Simulation summary

## FeIr (space group Pm-3m)
r²SCAN results
largest atomic moment: 3.35 μB
magnetisation: 0.00 T
size of the spin polarisation at Fermi level: 0.00 %
lead of parallel spins over the best other order: -137 meV per magnetic atom

## Gd₄GeI₆ (space group C2/c, No. 15)
r2SCAN+rVV10 results
formation energy: -1.47 eV/atom

## TaMoSSe3 (space group P3m1)
rev-vdW-DF2 results
formation energy: -0.71 eV/atom

## LuSbO₄ (space group Cmmm, No. 65)
HSE results
calculated smallest direct gap: 3.065 eV
hole mass (harmonic mean over directions): 2.134 m_e

## Sr₂BiAlS₅ (space group Cmc2₁, No. 36)
r2SCAN + spin-orbit coupling results
undoped Seebeck coefficient with scattering by density of states (900 K): -502 μV/K

## Zn₄SeS₃ (space group P-43m, No. 215), zinc vacancy defect
HSE results
remark: further charges may be stable
zero phonon line (electron capture at charge -1): 2.06 eV
relaxation energy (electron capture at charge -1): 0.38 eV
mean phonon energy (electron capture at charge -1): 24 meV
lower bound on the Huang Rhys factor (electron capture at charge -1): 15.7
classical barrier to nonradiative capture (electron capture at charge -1): 1.88 eV
emission peak if radiative (electron capture at charge -1): 1.68 eV

## amorphous niobium titanium hafnium zirconium oxide (Nb₀.₆Ti₀.₁₉Hf₀.₁₃Zr₀.₀₈O₂.₃)
r2SCAN+rVV10 results
remark: a learned potential made the glass
Cahill-Pohl minimum thermal conductivity at 300 K: 0.93 W/(m K)
Cahill-Pohl minimum thermal conductivity at high temperature: 1.0 W/(m K)
longitudinal speed of sound: 5.02 km/s
transverse speed of sound: 2.73 km/s

## CaBeAsH (space group R-3m, No. 166)
r2SCAN shifted to the HSE06 gap results
refractive index at long wavelengths: 2.64
electronic permittivity: 6.97
refractive index at 589 nm: 2.88
birefringence at long wavelengths: 0.078
birefringence at 589 nm: 0.113
onset of direct absorption at 1 per μm: 2.82 eV

## Zn₂SeS (space group P-4m2, No. 115)
r²SCAN results
rms displacement along one axis (S, 0 K): 4.9 pm
rms displacement along one axis (S, 300 K): 9.0 pm
rms displacement along one axis (Zn, 0 K): 4.7 pm
rms displacement along one axis (Zn, 300 K): 10.5 pm
rms displacement along one axis (Se, 0 K): 4.1 pm
rms displacement along one axis (Se, 300 K): 9.0 pm

## SrZnCr(PO₄)₂ (space group P-1, No. 2)
r2SCAN+U results
elastic constant (C45): 4.7 GPa
elastic constant (C46): 2.9 GPa
elastic constant (C56): 6.8 GPa

## LaMg₂InSi (space group I4mm, No. 107)
r²SCAN results
shear modulus: 34.0 GPa
Young's modulus: 85.5 GPa
Poisson ratio: 0.26
density: 4.57 g/cm³
hydrostatic bulk modulus: 58.6 GPa
universal anisotropy index: 0.31

## SrBr2 (space group Pnma)
r2SCAN+rVV10 shifted to the HSE06 gap results
refractive index at 589 nm (along a): 1.80
refractive index at 589 nm (along b): 1.80
refractive index at 589 nm (along c): 1.81

## Sr₂Ti₂O₅ (space group P4/mmm, No. 123), neutral carbon at an interstitial site, 36-atom host supercell, chemical potentials taken from the elemental phases
PET-MAD-S 1.6 (machine-learned potential) results
formation energy: 0.57 eV

## Mn(SeO₄)₂ (space group C2/m, No. 12)
r2SCAN+rVV10 results
mean electron effective mass: 3.40 m_e

## ScHfV₂O₆ (space group P1, No. 1)
r2SCAN+U results
field gradient Vzz (Sc): 2.32 ×10²¹ V/m²
field gradient's asymmetry (Sc): 0.27
quadrupole coupling size (Sc): 12.3 MHz
highest NQR line (Sc): 2.62 MHz
field gradient Vzz (Hf): 8.55 ×10²¹ V/m²
field gradient's asymmetry (Hf): 0.28

## Fe (space group Fm-3m, No. 225)
vdW-DF-C09 results
remark: doubtful
largest spin moment on one atom: 0.195 μB
experiment: Fe (fcc, Fm-3m): ordered moment 0.7 μB (for Fe, metastable fcc phase)

## Zr₂AsS₂ (space group R-3m, No. 166)
r2SCAN+rVV10 results
states at the Fermi level: 0.42 per eV per atom

## Nb₂CrCo₃ (space group R-3m, No. 166)
r²SCAN results
quadrupole coupling size (Cr): 6.23 MHz
highest NQR line (Cr): 3.31 MHz
field gradient Vzz (Co): -3.52 ×10²¹ V/m²
field gradient's asymmetry (Co): 0.61
quadrupole coupling size (Co): 35.7 MHz
highest NQR line (Co): 7.35 MHz

## Ir₂PdGa (space group P4/mmm, No. 123), cell parameters taken from Ir₂NiGa
r²SCAN results
lowest optical phonon at the zone centre (negative if imaginary): 45.85 cm⁻¹

## CdI2-type ZrSe₂
Meep, on r2SCAN with the gap of HSE06 results
wire-grid extinction ratio at 248 nm: 43.8 dB
wire-grid transmittance at 248 nm: 37 %

## LiZn₂F₅ (space group Cmcm, No. 63)
r²SCAN results
distance to the next valence band: 0.03 eV

## Tl₂ZnNiF₆ (space group P4/mmm, No. 123)
r2SCAN+U results
net magnetic moment: 0.00 μB/atom

## KIrPtGeAs (space group Imm2)
r²SCAN results
density: 8.66 g/cm³
energy above competing phases: 53 meV/atom
cohesive energy: 4.56 eV/atom
states at Fermi level: 0.27 per eV per atom

## Zn₃Sn₂Se₂Te₃ (space group C2/m, No. 12)
GGA-PBEsol results
formation energy: -0.26 eV/atom